{"compound": "VCoIr6", "space_group": "P4/mmm", "method": "r2SCAN", "DOS(EF) [per eV per atom]": 0.78}
{"compound": "Ta₆VW₅", "space_group": "Immm, #71", "method": "r2SCAN", "DOS(EF) [per eV per atom]": 0.66}
{"compound": "TmCr₂Si₂", "space_group": "I4/mmm, #139", "method": "r2SCAN", "DOS(EF) [per eV per atom]": 0.43}
{"compound": "Y₅CoSe₄", "space_group": "I4/m, #87", "method": "r2SCAN", "DOS(EF) [per eV per atom]": 0.13}